Simulation summary

HSEsol gives CsZn2AlTe4 in Ima2, orthorhombic a unit cell volume of 1214 Å³, a number of atoms in the cell of 32 and a volume per atom of 37.95 Å³.
PBE+U gives CsVMoO<sub>6</sub> in Imma a unit cell volume (Z = 4) of 531.7 Å³.
r2SCAN meta-GGA predicts that CuAg5 in Cmmm has a unit cell volume of 196.7 Å³ and a number of atoms in the cell of 12.
GGA-PBEsol gives TiAu9 in C2/m a unit cell volume of 335.9 Å³ and a number of formula units Z of 2.
r2SCAN meta-GGA predicts that Fe3NiS6 in R-3 (remark: doubtful) has a unit cell volume (hexagonal axes) of 483.6 Å³, a number of atoms in the cell of 30 and a volume per atom of 16.12 Å³.
r2SCAN meta-GGA gives SiGe in P3m1 a unit cell volume of 171.1 Å³ and a number of formula units Z of 4.
r2SCAN meta-GGA predicts that Mg2ScSbO6 in R3 has a unit cell volume (hexagonal axes) of 329.4 Å³, a number of atoms in the cell of 30 and a volume per atom of 10.98 Å³.
PET-OMat-S (machine-learned potential) predicts that Ti<sub>2</sub>SiPb in P-6m2 has a unit cell volume (Z = 1) of 79.81 Å³.
GGA-PBEsol predicts that Fe2Au6Cu in C2/m has a unit cell volume (18 atoms) of 277.1 Å³.
GGA-PBEsol gives Cd<sub>4</sub>SSe<sub>2</sub>Te in P-4m2 a unit cell volume of 229.8 Å³ and a number of formula units Z of 1.
DFT-LDA predicts that Cu2ScGaO4 in P-3m1 has a unit cell volume (Z = 1) of 91.90 Å³ and a volume per atom of 11.49 Å³.
HSE06 hybrid DFT predicts that CsMg<sub>2</sub>Cd<sub>2</sub>As<sub>3</sub> in Pmmm has a unit cell volume of 221.2 Å³ and a number of formula units Z of 1.